Crystal; Space group; System; Functional; Calculated Kane parameter Ep for the transition across the lowest direct bandgap [eV]
Na₃VOS₃; Cmc2₁; gap: HSE06, wavelength: 589, thickness: 500; r²SCAN+rVV10; 0.50